## Al3InGa6P10 (P1)
MACE-MPA-0+D3(BJ) (machine-learned potential) results
unit cell volume: 415.6 Å³
number of atoms in the cell: 20
volume per atom: 20.78 Å³